Calculated properties

compound  symmetry  system  method  remark  result
orthorhombic tellurium dioxide (TeO<sub>2</sub>)  Fdd2  Sn substituting for Te, under the most favorable growth conditions for the defect  r2SCAN with HSE06 band edges  further charges may be stable  formation energy in the 0 charge state with the Fermi level at the valence band maximum 2.48 eV; formation energy in the -1 charge state with the Fermi level at the valence band maximum 4.80 eV; formation energy in the -2 charge state with the Fermi level at the valence band maximum 7.24 eV
monoclinic YSc<sub>5</sub>N<sub>6</sub>  C2/m  S substituting for N, Wyckoff position 4i (0.26, 0, 0.74), at the chemical potential limit that most favours the defect  r2SCAN with HSE06 band edges  further charges may be stable  formation energy in the 0 charge state with the Fermi level at the valence band maximum 1.48 eV
rhombohedral ordered Ba<sub>0.5</sub>Sr<sub>0.5</sub>O  R-3m  Cl substituting for O, under the most favorable growth conditions for the defect  r2SCAN with HSE06 band edges  further charges may be stable  formation energy in the +1 charge state with the Fermi level at the valence band maximum -2.21 eV
tetragonal La<sub>4</sub>Si<sub>2</sub>O<sub>7</sub>Se<sub>3</sub>  I4<sub>1</sub>/amd  O vacancy, Wyckoff site 16h, x = 0, y = 0.03, z = 0.17, growth conditions giving the lowest defect formation energy  r2SCAN with HSE06 band edges  further charges may be stable  formation energy in the +2 charge state with the Fermi level at the valence band maximum -1.15 eV; formation energy in the +1 charge state with the Fermi level at the valence band maximum 0.60 eV; formation energy in the 0 charge state with the Fermi level at the valence band maximum 1.54 eV
triclinic CuTiPSe<sub>5</sub>  P-1  Mg substituting for Cu, Wyckoff position 2i (0.04, 0.35, 0.37), at the chemical potential limit that most favours the defect  r2SCAN+rVV10 with HSE06 band edges  -  formation energy in the +1 charge state with the Fermi level at the valence band maximum 0.80 eV; formation energy in the 0 charge state with the Fermi level at the valence band maximum 1.24 eV; formation energy in the -1 charge state with the Fermi level at the valence band maximum 2.92 eV
cubic perovskite strontium titanate  -  O vacancy, under the most favorable growth conditions for the defect  r2SCAN with HSE06 band edges  further charges may be stable; The perfect crystal gains by a distortion that a defect or a carrier set off in another calculation, so it is probably unstable at 0 K, and these numbers are for the undistorted form  formation energy in the +2 charge state with the Fermi level at the valence band maximum -6.46 eV; formation energy in the +1 charge state with the Fermi level at the valence band maximum -3.13 eV; formation energy in the 0 charge state with the Fermi level at the valence band maximum 0.21 eV
orthorhombic gallium(III) sulfide (Ga<sub>2</sub>S<sub>3</sub>)  Imm2  Sn substituting for Ga, under the most favorable growth conditions for the defect  r2SCAN with HSE06 band edges  -  formation energy in the +1 charge state with the Fermi level at the valence band maximum -0.02 eV; formation energy in the 0 charge state with the Fermi level at the valence band maximum 1.43 eV; formation energy in the -1 charge state with the Fermi level at the valence band maximum 2.90 eV
Sr2TaN3  C2/c  interstitial N, in the growth that favours it most  r2SCAN with HSE06 band edges  further charges may be stable  formation energy in the -3 charge state with the Fermi level at the valence band maximum 10.40 eV
orthorhombic RuAsP  Pmn2<sub>1</sub>  O substituting for P, under the most favorable growth conditions for the defect  r2SCAN with HSE06 band edges  -  formation energy in the +1 charge state with the Fermi level at the valence band maximum 1.98 eV
tetragonal ordered CdSn<sub>0.5</sub>Si<sub>0.5</sub>P<sub>2</sub>  I-4  Li substituting for Cd, Wyckoff position 2c at (0, 0.5, 0.25), growth conditions giving the defect its lowest formation energy  r2SCAN with HSE06 band edges  -  formation energy in the +1 charge state with the Fermi level at the valence band maximum 1.69 eV; formation energy in the 0 charge state with the Fermi level at the valence band maximum 1.23 eV; formation energy in the -1 charge state with the Fermi level at the valence band maximum 1.26 eV
Ruddlesden-Popper K<sub>3</sub>Zn<sub>2</sub>F<sub>7</sub>  -  K vacancy, 4e site at (0, 0, 0.18), most favorable growth conditions for the defect  r2SCAN with HSE06 band edges  further charges may be stable  formation energy in the 0 charge state with the Fermi level at the valence band maximum 0.80 eV; formation energy in the -1 charge state with the Fermi level at the valence band maximum 2.30 eV
In3AlSb4  P-43m  In on Al's site, in the growth that favours it most  r2SCAN+rVV10 with HSE06 band edges  -  formation energy in the 0 charge state with the Fermi level at the valence band maximum -0.08 eV
Sr9Cu2Zn4O14  C2/m  O vacancy, site 4i at 0.08 0 0.59, in the growth that favours it most  r2SCAN with HSE06 band edges  -  formation energy in the +2 charge state with the Fermi level at the valence band maximum -1.30 eV; formation energy in the +1 charge state with the Fermi level at the valence band maximum 0.49 eV; formation energy in the 0 charge state with the Fermi level at the valence band maximum 2.56 eV; formation energy in the -1 charge state with the Fermi level at the valence band maximum 5.94 eV; formation energy in the -2 charge state with the Fermi level at the valence band maximum 9.72 eV
wolframite-type GaTaO4  P2/c  N on O's site, site 4g at 0.27 0.39 0.42, in the growth that favours it most  r2SCAN with HSE06 band edges  -  formation energy in the +3 charge state with the Fermi level at the valence band maximum -2.04 eV; formation energy in the +2 charge state with the Fermi level at the valence band maximum -0.85 eV; formation energy in the 0 charge state with the Fermi level at the valence band maximum 2.46 eV; formation energy in the -1 charge state with the Fermi level at the valence band maximum 4.76 eV
monoclinic Mg<sub>2</sub>HgTe<sub>3</sub>  Cc  Te vacancy, 4a site, fractional coordinates 0.37, 0.09, 0.12, growth limit where the defect forms most readily  r2SCAN+rVV10 with HSE06 band edges  further charges may be stable  formation energy in the +2 charge state with the Fermi level at the valence band maximum 0.27 eV; formation energy in the 0 charge state with the Fermi level at the valence band maximum 1.92 eV
orthorhombic ordered W<sub>0.5</sub>Mo<sub>0.5</sub>Se<sub>2</sub>  Cmm2  Eu substituting for W, under the most favorable growth conditions for the defect  r2SCAN+rVV10 with HSE06 band edges  -  formation energy in the +1 charge state with the Fermi level at the valence band maximum 4.32 eV; formation energy in the 0 charge state with the Fermi level at the valence band maximum 4.14 eV; formation energy in the -1 charge state with the Fermi level at the valence band maximum 4.50 eV; formation energy in the -2 charge state with the Fermi level at the valence band maximum 5.21 eV; formation energy in the -3 charge state with the Fermi level at the valence band maximum 6.58 eV
tetragonal ordered MgSn<sub>0.5</sub>Si<sub>0.5</sub>P<sub>2</sub>  I-4  Sn vacancy, under the most favorable growth conditions for the defect  r2SCAN with HSE06 band edges  further charges may be stable  formation energy in the +4 charge state with the Fermi level at the valence band maximum 1.80 eV; formation energy in the +3 charge state with the Fermi level at the valence band maximum 1.16 eV; formation energy in the +2 charge state with the Fermi level at the valence band maximum 0.88 eV; formation energy in the +1 charge state with the Fermi level at the valence band maximum 1.89 eV; formation energy in the 0 charge state with the Fermi level at the valence band maximum 2.98 eV; formation energy in the -1 charge state with the Fermi level at the valence band maximum 5.25 eV
triclinic AgP<sub>15</sub>  P-1  Ge substituting for P, Wyckoff position 2i (0.37, 0.55, 0.63), at the chemical potential limit that most favours the defect  r2SCAN+rVV10 with HSE06 band edges  -  formation energy in the +1 charge state with the Fermi level at the valence band maximum 0.57 eV; formation energy in the 0 charge state with the Fermi level at the valence band maximum 0.56 eV; formation energy in the -1 charge state with the Fermi level at the valence band maximum 1.24 eV
wurtzite GaP  P63mc  Sm on Ga's site, in the growth that favours it most  r2SCAN with HSE06 band edges  -  formation energy in the 0 charge state with the Fermi level at the valence band maximum 2.59 eV; formation energy in the -1 charge state with the Fermi level at the valence band maximum 5.14 eV; formation energy in the -2 charge state with the Fermi level at the valence band maximum 7.83 eV
monoclinic rubidium tantalate  C2/m  interstitial O, under the most favorable growth conditions for the defect  r2SCAN with HSE06 band edges  -  formation energy in the +2 charge state with the Fermi level at the valence band maximum -0.06 eV; formation energy in the +1 charge state with the Fermi level at the valence band maximum 0.44 eV; formation energy in the 0 charge state with the Fermi level at the valence band maximum 1.53 eV; formation energy in the -1 charge state with the Fermi level at the valence band maximum 4.46 eV; formation energy in the -2 charge state with the Fermi level at the valence band maximum 7.12 eV
M-LiTa<sub>3</sub>O<sub>8</sub>  -  C substituting for O, 8f position, fractional coordinates 0.12, 0.32, 0.08, synthesis conditions most favouring the defect  r2SCAN with HSE06 band edges  -  formation energy in the +4 charge state with the Fermi level at the valence band maximum -7.38 eV; formation energy in the +3 charge state with the Fermi level at the valence band maximum -4.59 eV; formation energy in the +2 charge state with the Fermi level at the valence band maximum -2.03 eV; formation energy in the +1 charge state with the Fermi level at the valence band maximum 1.04 eV; formation energy in the -1 charge state with the Fermi level at the valence band maximum 8.21 eV; formation energy in the -2 charge state with the Fermi level at the valence band maximum 11.26 eV
ferroelectric orthorhombic zirconia  -  Fe substituting for Zr, under the most favorable growth conditions for the defect  r2SCAN with HSE06 band edges  -  formation energy in the -3 charge state with the Fermi level at the valence band maximum 12.16 eV; formation energy in the -4 charge state with the Fermi level at the valence band maximum 17.42 eV
tetragonal cadmium diarsenide (CdAs<sub>2</sub>)  I4<sub>1</sub>22  Sn substituting for As, under the most favorable growth conditions for the defect  r2SCAN+rVV10 with HSE06 band edges  further charges may be stable  formation energy in the 0 charge state with the Fermi level at the valence band maximum 1.52 eV; formation energy in the -1 charge state with the Fermi level at the valence band maximum 1.77 eV
chekhovichite (Bi<sub>2</sub>Te<sub>2</sub>O<sub>5</sub>(TeO<sub>3</sub>)<sub>2</sub>)  -  Te-on-Bi antisite, 4e site at (0.14, 0.12, 0.08), most favorable growth conditions for the defect  r2SCAN with HSE06 band edges  further charges may be stable  formation energy in the +1 charge state with the Fermi level at the valence band maximum -1.87 eV